Simulation summary

Task: estimate the GGA-PBEsol result for NaSnP [P63mc].
Answer: formation energy -0.31 eV/atom